DFT results

LaCoSb2 in P4/nmm was studied in MACE-MPA-0 (machine-learned potential), where its conventional cell volume (Z = 2) equals 197.7 Å³.

Sr2Rh3PtSn4 in P-4m2 was studied in r2SCAN, where its unit cell volume equals 224.8 Å³, its number of formula units Z equals 1 and its volume per atom equals 22.48 Å³.

Within vdW-DF3-opt1, Sn2SSeTe2 in C2 is found to have a conventional cell volume of 362.2 Å³ and a number of formula units Z of 2.

Within r2SCAN+D4, C4H5N3O5 in P-1 is found to have a cell volume V (Z = 2) of 319.2 Å³.